Calculated properties

| Crystal | Symmetry | Method | Result |
|---|---|---|---|
| Ba2ZrTiO6 | P4mm | SevenNet-0+D3(BJ) (machine-learned potential) | conventional cell volume (10 atoms) 141.7 Å³ |
| orthorhombic TiHfSr2O6 | Amm2 | DFT-PBE | cell volume 268.4 Å³; number of atoms in the cell 20 |
| orthorhombic InCaSrN | Cmcm | DFT-PBEsol | conventional cell volume 376.8 Å³; number of atoms in the cell 16; volume per atom 23.55 Å³ |
| tetragonal SnIr2Sc3 | P4/mmm | PET-OMat-S (machine-learned potential) | cell volume V 114.9 Å³; number of formula units Z 1; volume per atom 19.15 Å³ |
| Sc3SiSe2 | Immm | DFT-r2SCAN | cell volume 246.0 Å³; number of atoms in the cell 12 |
| monoclinic HgAg2GeTe2S2 | C2 | r2SCAN+rVV10 | unit cell volume (16 atoms) 423.0 Å³ |
| ZnO (zinc(II) oxide) | - | PBE+D4 | volume of the conventional unit cell (Z = 2) 48.45 Å³ |
| tetragonal Ni4Pt4Co5 | I4/m | DFT-PBEsol | volume of the conventional unit cell (26 atoms) 312.2 Å³; volume per atom 12.01 Å³ |
| hexagonal Ni2NBr | P-6m2 | DFT-PBEsol | unit cell volume 48.42 Å³; number of atoms in the cell 4 |
| rhombohedral HfZn2SiO6 | R3 | DFT-r2SCAN | volume of the conventional unit cell (hexagonal axes) 298.6 Å³; number of formula units Z 3; volume per atom 9.952 Å³ |
| hexagonal WSSe | P-6m2 | HSE06+D3 | volume of the conventional unit cell 114.1 Å³; number of formula units Z 2 |
| orthorhombic Pd8V3Ti | Pmmm | DFT-r2SCAN | unit cell volume 175.1 Å³; number of formula units Z 1 |